DFT results

With r2SCAN meta-GGA, we obtain for ZrCu3 in Pmmn a unit-cell volume (8 atoms) of 113.5 Å³.
Calculations on VWO$_{4}$ in P2$_{1}$/c with MACE-MPA-0 (machine-learned potential) yield a unit cell volume of 139.9 Å³ and a number of atoms in the cell of 12.
With r2SCAN meta-GGA, we obtain for Cu$_{15}$O$_{8}$ in R$\bar{3}$m a volume of the conventional unit cell (hexagonal axes, 69 atoms) of 877.0 Å³.
With r2SCAN meta-GGA, we obtain for SrNiRhAs2 in P4/nmm a conventional cell volume (10 atoms) of 177.0 Å³.
With r2SCAN meta-GGA, we obtain for Al$_{2}$GeO$_{4}$F$_{2}$ in P4$_{2}$/mnm a unit cell volume of 166.3 Å³, a number of formula units Z of 2 and a volume per atom of 9.240 Å³.
Calculations on CsCl-type AlNi with r2SCAN meta-GGA yield a cell volume of 23.48 Å³ and a number of atoms in the cell of 2.
With r2SCAN meta-GGA, we obtain for ZnRhCoHf in F$\bar{4}$3m a cell volume of 230.2 Å³ and a number of atoms in the cell of 16.
Calculations on TlAsP$_{2}$Se$_{6}$ in P2$_{1}$ with DFT (PBEsol) yield a unit cell volume of 514.1 Å³ and a number of formula units Z of 2.